DFT results

Cs2KAgF6 [Fm-3m] | r2SCAN shifted to the HSE06 gap | photon energy at which the direct absorption coefficient reaches 10 μm⁻¹ 3.12 eV | α_direct at λ = 589 nm 0.00 per μm | maximum theoretical PV efficiency for a 0.5-micrometer-thick absorber (direct absorption only) 1.1 %
Rb2MnVF6 [No. 225] | r2SCAN+U shifted to the HSE06 gap | photon energy at which the direct absorption coefficient reaches 10 μm⁻¹ 4.60 eV | α_direct at λ = 589 nm 0.00 per μm | maximum theoretical PV efficiency for a 0.5-micrometer-thick absorber (direct absorption only) 0.0 %
SrAg2CuCl6 [P1] | r2SCAN+rVV10 shifted to the HSE06 gap | photon energy at which the direct absorption coefficient reaches 10 μm⁻¹ 1.87 eV
Ba2ZnH6 [No. 225] | r2SCAN shifted to the HSE06 gap | photon energy at which the direct absorption coefficient reaches 10 μm⁻¹ 3.67 eV | α_direct at λ = 589 nm 0.00 per μm | maximum theoretical PV efficiency for a 0.5-micrometer-thick absorber (direct absorption only) 5.9 %
Tl5GaCl8 [No. 216] | r2SCAN+rVV10 shifted to the HSE06 gap | photon energy at which the direct absorption coefficient reaches 10 μm⁻¹ 4.63 eV | α_direct at λ = 589 nm 0.00 per μm | maximum theoretical PV efficiency for a 0.5-micrometer-thick absorber (direct absorption only) 0.0 %